Simulation summary

Crystal  Symmetry  Theory  Result
SrF4  C2/m, no. 12  r²SCAN shifted to the HSE06 gap  long-wavelength refractive index 1.84; clamped-ion dielectric permittivity ε(∞) 3.38; RI at 589 nm 1.97; static electronic birefringence 1.079; birefringence Δn at 589 nm 1.360; direct absorption edge (α = 1 μm⁻¹) 3.79 eV
C8H4F4N2O4  C2/c, no. 15  r²SCAN+rVV10 shifted to the HSE06 gap  long-wavelength refractive index 1.70; clamped-ion dielectric permittivity ε(∞) 2.89; RI at 589 nm 1.74; static electronic birefringence 0.238; birefringence Δn at 589 nm 0.265; Abbe number (νd) 26
Bi4P6S18  P2_1/c, no. 14  r²SCAN+rVV10 shifted to the HSE06 gap  long-wavelength refractive index 2.73; clamped-ion dielectric permittivity ε(∞) 7.43; RI at 589 nm 2.98; static electronic birefringence 0.172; birefringence Δn at 589 nm 0.227; direct absorption edge (α = 1 μm⁻¹) 2.78 eV
MnGeO2  P2_1, no. 4  r²SCAN+U+rVV10 shifted to the HSE06 gap  long-wavelength refractive index 2.35; clamped-ion dielectric permittivity ε(∞) 5.52; RI at 589 nm 2.58; static electronic birefringence 0.399; birefringence Δn at 589 nm 0.674; direct absorption edge (α = 1 μm⁻¹) 2.68 eV